Computed values

r2SCAN predicts that CuTcN<sub>2</sub> (P-6m2) has a magnetic moment of 0.00 μB/atom.

r2SCAN predicts that BaCaPdSi₃ (Fmmm, orthorhombic) has a bulk modulus of 68 GPa.

r2SCAN predicts that Nb<sub>11</sub>WB<sub>12</sub>O (Pm) (no spin) has a volume of 11.3 Å³/atom.

HSE06, as a correction to r2SCAN+rVV10 predicts that the (100) facet of Pt<sub>4</sub>Br<sub>5</sub>F<sub>11</sub> (P1) (remark: from the mean of two unlike faces) has a surface ionisation energy by HSE06 of 9.04 eV and a surface electron affinity by HSE06 of 6.54 eV.